{"compound": "Nb3W", "space_group": "#225", "method": "PBEsol", "density [g/cm³]": 11.37, "mean distance to the nearest neighbour [Å]": 2.799, "lattice constant a [Å]": 6.464, "mean distance from Nb to its 8 nearest neighbours [Å]": 2.799, "mean distance from W to its 8 nearest neighbours [Å]": 2.799}
{"compound": "Rb2Mo2O7", "space_group": "#15", "method": "r2SCAN", "electron self-trapping energy [eV]": 0.73, "depth of the self-trapped electron's level [eV]": 1.87, "depth of the level of an electron self-trapped on Mo [eV]": 1.87}
{"compound": "Nb2TiVO8", "space_group": "#47", "method": "PBE", "net moment [μB per atom]": 0.17}
{"compound": "La4Al5Si3H4", "space_group": "#1", "method": "r2SCAN", "net moment [μB per atom]": 0.00}